With hybrid DFT (HSE06), we obtain for Pb3Ge5 [Pmm2] a cell volume of 234.9 Å³, a number of formula units Z of 1 and a volume per atom of 29.36 Å³. With DFT (PBEsol), we obtain for Y2Pd2In [P4/mbm] a volume of the conventional unit cell (10 atoms) of 213.1 Å³ and a volume per atom of 21.31 Å³. Calculations on In2GaTlSb4 [Pm] with DFT (PBEsol) yield a conventional cell volume of 268.1 Å³ and a number of formula units Z of 1. Calculations on ilmenite-type LiNbO3 [R-3] with MACE-MPA-0 (machine-learned potential) yield a unit cell volume (hexagonal axes) of 352.4 Å³ and a number of formula units Z of 6. With r²SCANh, we obtain for titania (TiO2) [C2/m] a conventional cell volume (60 atoms) of 769.2 Å³ and a volume per atom of 12.82 Å³. Calculations on MnCoNi2 [Pmmm] with DFT (PBEsol) (remark: not the ground state) yield a volume of the unit cell of 41.66 Å³ and a number of atoms in the cell of 4. Calculations on Ga4As3Bi [P-43m] with DFT (r2SCAN) yield a volume of the conventional unit cell of 199.1 Å³, a number of formula units Z of 1 and a volume per atom of 24.89 Å³. Calculations on MoP [P-6m2] with DFT (r2SCAN) yield a unit cell volume (2 atoms) of 28.83 Å³. With DFT (PBEsol), we obtain for Rb5H3Cl2 [C2/m] a volume of the unit cell of 595.4 Å³ and a number of atoms in the cell of 20. Calculations on Mg2MnSe3 [C2/m] with DFT (PBEsol) yield a unit cell volume (Z = 2) of 237.1 Å³. Calculations on Ca2Ni4GaSn3 [P-4m2] with DFT (r2SCAN) yield a unit cell volume of 189.0 Å³ and a number of formula units Z of 1. Calculations on Pd2Ag3 [P21/m] with DFT (r2SCAN) yield a unit-cell volume (10 atoms) of 165.5 Å³.